TiMoGe₄ [#12] / DFT (r2SCAN) / interband ε2 (3 eV): 26 / interband ε2 (5 eV): 17
La2Ag3ZnSn4 [P-4m2] / DFT (r2SCAN) / interband ε2 (3 eV): 15 / interband ε2 (5 eV): 5.9
Ho₅In₃ [#193] / DFT (r2SCAN) / interband ε2 (0.5 eV): 51 / interband ε2 (0.75 eV): 33 / interband ε2 (1 eV): 29 / interband ε2 (1.25 eV): 22 / interband ε2 (1.5 eV): 21 / interband ε2 (2 eV): 19
CoRhSb₂ [#164] / DFT (r2SCAN) / interband ε2 (0.5 eV): 71 / interband ε2 (0.75 eV): 42 / interband ε2 (1 eV): 31 / interband ε2 (1.25 eV): 21 / interband ε2 (1.5 eV): 17 / interband ε2 (2 eV): 14
La3Sn2Ge2 [Immm] / DFT (r2SCAN) / interband ε2 (0.5 eV): 41 / interband ε2 (0.75 eV): 32 / interband ε2 (1 eV): 34 / interband ε2 (1.25 eV): 25 / interband ε2 (1.5 eV): 19 / interband ε2 (2 eV): 13
Y₃Rh₉Sn₃Si₂ [#189] / DFT (r2SCAN) / interband ε2 (0.5 eV): 55 / interband ε2 (0.75 eV): 38 / interband ε2 (1 eV): 46 / interband ε2 (1.25 eV): 36 / interband ε2 (1.5 eV): 25 / interband ε2 (2 eV): 20
Mn₆FeRu [#65] / DFT (r2SCAN) / interband ε2 (3 eV): 19 / interband ε2 (5 eV): 7.4
Ba₅Zn₄Al [#123] / DFT (r2SCAN) / interband ε2 (0.5 eV): 45 / interband ε2 (0.75 eV): 34 / interband ε2 (1 eV): 27 / interband ε2 (1.25 eV): 16 / interband ε2 (1.5 eV): 13 / interband ε2 (2 eV): 14